Computed values

crystal & symmetry & theory & atomic volume [Å³ per atom] \\
\hline
Ca2Cu3Zn & Fmmm, orthorhombic & DFT (r2SCAN) & 20.0 \\
Ba2Mn2Al5In & I4/mmm, tetragonal & DFT-PBEsol & 21.8 \\